Computed values

When NiSbF (Pmmn) is calculated with r²SCAN, the interband ε_2 averaged over 800–2500 nm is 21. We ran DFT-LDA on CsPbCO3F (P-6m2) (remark: doubtful: it includes the strain energy of another functional's geometry) and found that its formation energy from the elements is -2.06 eV per atom. We ran r²SCAN on YAu3O6 (Pmmn) and found that its density is 9.12 g/cm³, its formation energy ΔE_cp relative to the most competing phases is -22 meV atom⁻¹ and its cohesive energy is 4.28 eV per atom. When MnAuZn2 (F-43m) is calculated with r²SCAN, the local magnetic moment on Mn is 3.95 Bohr magnetons and the local magnetic moment on Au is 0.05 Bohr magnetons. We ran r²SCAN on Ba3Pt2Zn2 (Immm) and found that its Im ε_inter at ħω = 0.5 eV is 57, its Im ε_inter at ħω = 0.75 eV is 28, its Im ε_inter at ħω = 1 eV is 19, its Im ε_inter at ħω = 1.25 eV is 20, its Im ε_inter at ħω = 1.5 eV is 18 and its Im ε_inter at ħω = 2 eV is 15. When La3C3Cl2 (P2_1/c) is calculated with r²SCAN, the bulk modulus K is 54 GPa. When LiAlP2S6 (C2/c) (at 300 K) is calculated with r2SCAN+rVV10, the κ-weighted median phonon group velocity for transport along the most conductive direction is 2.8 km s⁻¹ and the median lifetime of heat-carrying phonons along the direction of highest thermal conductivity is 8.3 ps. When SmAlO3 (Pnma) (at 300 K) is calculated with r²SCAN, the κ_L along a in a single 100 nm grain is 5.7 W/mK, the phonon thermal conductivity in the b direction inside one 100 nm grain is 5.1 W/mK and the lattice thermal conductivity along the c axis within a single 100 nm grain is 5.7 W/mK. We ran rSCAN on AlAsGeSe (P3m1) and found that its hole effective mass (harmonic mean over directions) is 0.382 m₀. When a neutral aluminum-on-arsenic antisite (site 3 of 7) in InGa3Al3As7 (R3m) (42-atom cell) is calculated with r2SCAN+D3(BJ) (remark: doubtful: the moment doesn't fit the electron count, so bands are partly filled on this k-mesh), the net magnetic moment of the simulation cell (spin only) is 1 Bohr magnetons and the largest on-site spin moment is 0.135 Bohr magnetons. We ran r²SCAN on Ca3Ag4Al2 (C2/m) and found that its electronic density of states at the Fermi level N(E_F) is 0.51 per eV per atom. When Mg6CrVO8 (P4/mmm) is calculated with r2SCAN+U, the mean Bader atomic volume of magnesium is 4.5 Å³, the mean Bader atomic volume of chromium is 9.1 Å³, the mean Bader atomic volume of vanadium is 9.3 Å³ and the mean Bader atomic volume of oxygen is 13.5 Å³.